Ba3TaNb4O15 (space group P4/mbm)
functional: r2SCAN
electrons per atom (filled shells, Ba 5p): 5.9
band centre from the Fermi level (filled shells, Ba 5p): -13.54 eV
electrons per atom (filled shells, Ta 5d): 2.3
band centre from the Fermi level (filled shells, Ta 5d): -6.57 eV
electrons per atom (filled shells, Nb 4d): 2.6
band centre from the Fermi level (filled shells, Nb 4d): -6.28 eV

La3Ga2Ge2 (space group C2/m)
functional: r2SCAN
electrons per atom (filled shells, Ga 4p): 2.2
band centre from the Fermi level (filled shells, Ga 4p): -2.64 eV
electrons per atom (filled shells, Ge 4s): 1.3
band centre from the Fermi level (filled shells, Ge 4s): -8.03 eV
electrons per atom (filled shells, Ge 4p): 2.9
band centre from the Fermi level (filled shells, Ge 4p): -1.78 eV

Ti5Ga3O (space group P63/mcm)
functional: r2SCAN
electrons per atom (filled shells, Ti 3d): 2.8
band centre from the Fermi level (filled shells, Ti 3d): -1.62 eV
electrons per atom (filled shells, Ga 4s): 1.2
band centre from the Fermi level (filled shells, Ga 4s): -6.71 eV
electrons per atom (filled shells, Ga 4p): 2.6
band centre from the Fermi level (filled shells, Ga 4p): -2.34 eV

RbNaNiAs2 (space group Cmcm)
functional: r2SCAN
electrons per atom (filled shells, As 4p): 4.0
band centre from the valence band top (filled shells, As 4p): -3.17 eV

K3TlMn2Br9 (space group P-3m1)
functional: r2SCAN+U+rVV10
electrons per atom (filled shells, K 3p): 6.0
band centre from the Fermi level (filled shells, K 3p): -13.34 eV
electrons per atom (filled shells, Tl 6s): 1.6
band centre from the Fermi level (filled shells, Tl 6s): -4.35 eV
electrons per atom (filled shells, Tl 6p): 1.2
electrons per atom (filled shells, Mn 3d): 5.2

Tl4CeS4 (space group C2/m)
functional: r2SCAN+rVV10
electrons per atom (filled shells, Tl 6s): 1.8
band centre from the valence band top (filled shells, Tl 6s): -4.18 eV
electrons per atom (filled shells, Tl 6p): 1.0
electrons per atom (filled shells, Ce 5d): 2.1
electrons per atom (filled shells, Ce 4f): 1.0
band centre from the valence band top (filled shells, Ce 4f): -1.08 eV

C20H20N10NiO2S4 (space group P-1)
functional: r2SCAN+rVV10
electrons per atom (filled shells, Ni 3d): 8.7
band centre from the valence band top (filled shells, Ni 3d): -1.16 eV
electrons per atom (filled shells, C 2p): 2.4
band centre from the valence band top (filled shells, C 2p): -5.88 eV
electrons per atom (filled shells, O 2p): 4.6
band centre from the valence band top (filled shells, O 2p): -4.69 eV

C7H7ClCuN (space group P21/c)
functional: r2SCAN+rVV10
electrons per atom (filled shells, C 2p): 2.8
band centre from the valence band top (filled shells, C 2p): -5.36 eV
electrons per atom (filled shells, Cl 3p): 5.7
band centre from the valence band top (filled shells, Cl 3p): -2.36 eV

NaTl3U2Te6 (space group C2/m)
functional: r2SCAN+rVV10
electrons per atom (filled shells, Tl 6s): 1.9
band centre from the Fermi level (filled shells, Tl 6s): -4.94 eV
electrons per atom (filled shells, Tl 6p): 1.1
electrons per atom (filled shells, U 6d): 2.5
electrons per atom (filled shells, U 5f): 2.9
band centre from the Fermi level (filled shells, U 5f): -0.77 eV

Y3Ni4Ge4 (space group Immm)
functional: r2SCAN
electrons per atom (filled shells, Ge 4p): 3.2
band centre from the Fermi level (filled shells, Ge 4p): -3.14 eV

PaU4O10 (space group I4/m)
functional: r2SCAN+U
electrons per atom (filled shells, Pa 6d): 1.5
band centre from the Fermi level (filled shells, Pa 6d): -6.65 eV
electrons per atom (filled shells, Pa 5f): 1.5
band centre from the Fermi level (filled shells, Pa 5f): -4.73 eV
electrons per atom (filled shells, U 6d): 1.3
band centre from the Fermi level (filled shells, U 6d): -6.31 eV

TlMnAlF6 (space group Imma)
functional: r2SCAN+U
electrons per atom (filled shells, Al 3p): 0.5
band centre from the valence band top (filled shells, Al 3p): -6.12 eV
electrons per atom (filled shells, F 2p): 5.7
band centre from the valence band top (filled shells, F 2p): -4.59 eV

YAgGa (space group C2/m)
functional: r2SCAN
electrons per atom (filled shells, Ga 4p): 2.6
band centre from the Fermi level (filled shells, Ga 4p): -2.34 eV

MgCo2SbO6 (space group R3)
functional: r2SCAN+U
electrons per atom (filled shells, O 2p): 5.1
band centre from the valence band top (filled shells, O 2p): -3.17 eV

CsCdAuSe2 (space group Cmme)
functional: r2SCAN+rVV10
electrons per atom (filled shells, Se 4p): 5.0
band centre from the valence band top (filled shells, Se 4p): -2.16 eV

Na2TlGaSe4 (space group I-42m)
functional: r2SCAN+rVV10
electrons per atom (filled shells, Tl 6s): 1.2
band centre from the valence band top (filled shells, Tl 6s): -6.10 eV
electrons per atom (filled shells, Tl 6p): 1.5
electrons per atom (filled shells, Ga 4s): 1.0
band centre from the valence band top (filled shells, Ga 4s): -6.64 eV
electrons per atom (filled shells, Ga 4p): 1.7

WMo3Te2Se2S4 (space group P3m1)
functional: r2SCAN+rVV10
electrons per atom (filled shells, W 5d): 4.9
band centre from the Fermi level (filled shells, W 5d): -4.41 eV
electrons per atom (filled shells, Mo 4d): 5.3
band centre from the Fermi level (filled shells, Mo 4d): -3.43 eV
electrons per atom (filled shells, Te 5s): 1.8
band centre from the Fermi level (filled shells, Te 5s): -11.63 eV

C6H5N3O2 (space group P212121)
functional: r2SCAN+rVV10
electrons per atom (filled shells, N 2p): 2.5
band centre from the valence band top (filled shells, N 2p): -7.65 eV

TiNi4Pt7 (space group P-1)
functional: r2SCAN
electrons per atom (filled shells, Ti 3d): 2.8
band centre from the Fermi level (filled shells, Ti 3d): -3.03 eV
electrons per atom (filled shells, Ni 3d): 8.7
band centre from the Fermi level (filled shells, Ni 3d): -1.96 eV
electrons per atom (filled shells, Pt 5d): 9.0
band centre from the Fermi level (filled shells, Pt 5d): -3.74 eV

La2Ni2Ag (space group P4/mbm)
functional: r2SCAN
electrons per atom (filled shells, Ag 4d): 9.8
band centre from the Fermi level (filled shells, Ag 4d): -4.90 eV

C2H4O (space group P21/c)
functional: r2SCAN+rVV10
electrons per atom (filled shells, C 2p): 2.9
band centre from the valence band top (filled shells, C 2p): -4.40 eV
electrons per atom (filled shells, H 1s): 0.8
band centre from the valence band top (filled shells, H 1s): -5.91 eV
electrons per atom (filled shells, O 2p): 4.6
band centre from the valence band top (filled shells, O 2p): -2.96 eV

NpTaO6 (space group C2/m)
functional: r2SCAN
electrons per atom (filled shells, O 2p): 4.6
band centre from the valence band top (filled shells, O 2p): -2.24 eV

Ce6PaS12 (space group R-3)
functional: r2SCAN+rVV10
electrons per atom (filled shells, S 3p): 4.5
band centre from the Fermi level (filled shells, S 3p): -2.89 eV

Mg2Cu3Ga4 (space group Fmmm)
functional: r2SCAN
electrons per atom (filled shells, Cu 3d): 9.7
band centre from the Fermi level (filled shells, Cu 3d): -3.81 eV
electrons per atom (filled shells, Ga 4s): 1.3
band centre from the Fermi level (filled shells, Ga 4s): -6.70 eV
electrons per atom (filled shells, Ga 4p): 2.6
band centre from the Fermi level (filled shells, Ga 4p): -3.96 eV